Simulation summary

| formula | symmetry | functional | absolute value of the nuclear quadrupole coupling constant of gallium [MHz] | highest zero-field quadrupole resonance frequency of the Ga nuclei [MHz] |
|---|---|---|---|---|
| Ti₂Ni₂Ga | P4₂/mnm | r²SCAN | 29.6 | 14.8 |